DFT results

AuCaNa (F-43m, No. 216) | DFT-r2SCAN | cell volume: 344.9 Å³ | number of atoms in the cell: 12 | volume per atom: 28.74 Å³
Sc2CoO (R-3m, No. 166) | DFT-r2SCAN | unit cell volume (hexagonal axes): 162.6 Å³ | number of atoms in the cell: 12 | volume per atom: 13.55 Å³
SnIn (P4/mmm, No. 123) | r2SCAN+SOC | unit cell volume (2 atoms): 53.77 Å³
RuCrNb2 (P4/mmm, No. 123) | MACE-MPA-0 (machine-learned potential) | volume of the unit cell (Z = 1): 61.71 Å³ | volume per atom: 15.43 Å³
AlHg2NaF8 (C2/m, No. 12) | DFT-r2SCAN | cell volume (Z = 2): 335.0 Å³
Al2NiCoRu2 (P2/m, No. 10) | DFT-PBE | cell volume: 75.93 Å³ | number of formula units Z: 1 | volume per atom: 12.66 Å³
CrInCs2I6 (Fm-3m, No. 225) | DFT-PBEsol (remark: not the ground state) | unit cell volume: 1624 Å³ | number of formula units Z: 4
Ru2Ag (P6_3/mmc, No. 194) | DFT-HSE06 | volume of the unit cell: 88.62 Å³ | number of atoms in the cell: 6